DFT results

When NbFeSb half-Heusler is calculated with rVV10, the magnetic moment per atom is 0.00 Bohr magnetons per atom. We ran r2SCAN (on a learned potential's structures, which DFT didn't relax again where its forces were small, with any size correction from that potential's own relaxations) on CaGeO3 perovskite (Pnma, #62) (ion: Cu, by: interstitial, directions: 1) and found that its lowest energy barrier for long-range migration of interstitial Cu is 0.662 eV. We ran r2SCAN meta-GGA on NpB2C (R-3m, #166) and found that its resistivity–mean free path product along the worst axis is 63.9 ×10⁻¹⁶ Ω m². When NaMgCdAlTe4 (I-4) is calculated with Meep, on r2SCAN with the gap of HSE06, the wire-grid polarizer extinction ratio at 248 nm is 51.6 dB and the wire-grid polarizer transmittance at 248 nm is 40 %. When MgCd2O3 (Cmc21, #36) is calculated with r2SCAN + SOC (remark: The undoped crystal's own electrons and holes change the coefficient by 10 μV/K or more up to 10¹⁸ per cm³ at 900 K, and the second set's often at heavier doping and lower temperature too. Those values hang on the gap, and on giving electrons and holes the same relaxation time. r2SCAN usually makes a gap too narrow. HSE06 gives these bands a gap of 2.27 eV), the undoped a-axis Seebeck coefficient at 900 K is -632 μV K⁻¹, the thermoelectric power of the undoped crystal parallel to the b axis at 900 K is -627 μV K⁻¹ and the c-axis Seebeck coefficient αc (undoped, T = 900 K) is -645 μV K⁻¹. We ran vdW-DF-cx on HfAu4Hg (C2/m, #12) (remark: doubtful: it includes the strain energy of another functional's geometry) and found that its enthalpy of formation is -0.30 eV/atom. When In2TiCl5 (Cm) is calculated with r2SCAN+U+rVV10 shifted to the HSE06 gap, the refractive index at 589 nm in a direction 13° from the a axis is 2.00, the b-axis refractive index at 589 nm is 2.05 and the RI at 589 nm (24° from the c axis) is 2.07. When the point defect K_Ba in Ba4Zr3O10 (I4/mmm, #139) (site 4e at 0 0 0.3) is calculated with r2SCAN with HSE06 band edges, the (-/0) defect level above the top of the valence band is 0.72 eV and the (-/0) defect level below the bottom of the conduction band is 3.96 eV.